When CrSrF4 (C2/c) is calculated with r2SCAN+U, the effective density of states for holes at T = 300 K is 6.7e+20 per cm³ and the separation of the two highest valence bands in the VBM spin channel is 0.00 eV.